Calculated properties

| compound | space group | method | real part of the refractive index for E ∥ b at 589 nm | RI at 589 nm (10° from the c axis) | refractive index at 589 nm nearly normal to the bc plane |
|---|---|---|---|---|---|
| monoclinic Li₃Cs₂I₅ | C2/m | r2SCAN+rVV10 shifted to the HSE06 gap | 1.87 | 1.88 | 1.88 |